Simulation summary

DFT (r2SCAN) predicts that AlB4N5 (I-4) has a lattice constant a of 5.945 Å, a lattice constant c of 3.793 Å, a density of 3.475 g/cm³, a mean distance to the nearest neighbour of 1.597 Å, a shortest distance from N to its first shell of neighbours of 1.567 Å and a longest distance from N to its first shell of neighbours of 1.621 Å. DFT-PBEsol gives NiPtCo$_{5}$Fe$_{7}$ (P4mm) a net magnetic moment of 2.04 μB per atom. DFT (r2SCAN) gives Ba$_{2}$H$_{3}$At (P$\bar{3}$m1) a formation energy of -0.98 eV per atom. r²SCAN with HSE06 band edges gives Mg on In's site in InGaO3 (R-3) a transition level above valence band (0/-1) of 1.13 eV and a transition level below conduction band (0/-1) of 2.29 eV. DFT (r2SCAN) predicts that Sc9Al3N2 (P-3m1) has a lattice constant a of 6.259 Å, a lattice constant c of 7.684 Å, a density of 3.272 g/cm³, a mean distance to the nearest neighbour of 2.392 Å, a shortest distance from Sc to its first shell of neighbours of 2.186 Å and a longest distance from Sc to its first shell of neighbours of 2.204 Å. HSE06 with spin–orbit coupling predicts that electrons in Na2C6O4Br2·4H2O (P-1) (remark: The electrons are so heavy that they may hop rather than move in bands, which the calculation assumes) has a Seebeck coefficient at 900 K (doping 1e+18 per cm³) of -744 μV/K, a Seebeck coefficient at 900 K (doping 1e+19 per cm³) of -545 μV/K, a Seebeck coefficient at 900 K (doping 1e+20 per cm³) of -346 μV/K and a Seebeck coefficient at 900 K (doping 1e+21 per cm³) of -137 μV/K. DFT (r2SCAN) gives the (111) surface of MnCo (Pm-3m) (ending in half a plane of Co over Mn) a work function of 3.94 eV. r²SCAN+U gives UCsI$_{6}$ (R$\bar{3}$) a band centre from the valence band top (filled shells, I 5p) of -1.21 eV. DFT (r2SCAN) gives HoCu2Si2 (I4/mmm) a shear modulus of 80.5 GPa, a Young's modulus of 200 GPa, a Poisson ratio of 0.24, a density of 7.52 g/cm³, a hydrostatic bulk modulus of 128 GPa and a universal anisotropy index of 0.15. DFT (r2SCAN) gives Ca4AgZn3 (R-3m) an electrons per atom (filled shells, Ag 4d) of 9.9, a band centre from the Fermi level (filled shells, Ag 4d) of -4.95 eV, an electrons per atom (filled shells, Zn 3d) of 10 and a band centre from the Fermi level (filled shells, Zn 3d) of -7.16 eV. MACE-MPA-0 (machine-learned potential) predicts that ZnAu$_{2}$Hf (P4/mmm) (remark: without LO-TO splitting) has a highest zone-center phonon frequency of 140 cm⁻¹. DFT (r2SCAN) predicts that the (100) Co$_{4}$GeB surface (Pnma) has a work function of 4.22 eV.